Calculated properties

## Cd2Si2PAs3 (space group C2)
DFT (PBEsol) results
volume of the conventional unit cell: 366.7 Å³
number of formula units Z: 2

## BaTiO3 (barium titanate) (space group #6)
rigid-ion Morse (force field) results
remark: doubtful
unit cell volume (Z = 1): 64.13 Å³

## ZnSiPAs (space group I212121)
r2SCAN meta-GGA results
cell volume (16 atoms): 322.2 Å³

## Br6CsHgTl2 (space group #8)
r2SCAN+rVV10 results
volume of the unit cell: 719.6 Å³
number of atoms in the cell: 20

## IrTa2W (space group #225)
HSE06 hybrid DFT results
volume of the conventional unit cell: 260.9 Å³
number of atoms in the cell: 16
volume per atom: 16.30 Å³

## BeCdS2 (space group #33)
r2SCAN meta-GGA results
unit-cell volume (16 atoms): 305.8 Å³

## Co2Fe9Mn (space group #123)
DFT (PBEsol) results
unit cell volume (12 atoms): 130.4 Å³

## BSCl (space group Pnma)
r2SCAN+rVV10 results
cell volume V: 208.4 Å³
number of atoms in the cell: 12

## TiCu2Co2 (space group I4/mmm)
DFT (PBEsol) results
cell volume V: 119.5 Å³
number of atoms in the cell: 10

## Ag2CdSSnTe3 (space group #8)
r2SCAN+rVV10 results
conventional cell volume: 491.0 Å³
number of atoms in the cell: 16
volume per atom: 30.69 Å³

## NaPbSeCl (space group R3m)
r2SCAN meta-GGA results
unit cell volume (hexagonal axes): 327.7 Å³
number of atoms in the cell: 12
volume per atom: 27.31 Å³

## Sc5Ge3 (space group P63/mcm)
B3LYP results
unit cell volume (16 atoms): 328.3 Å³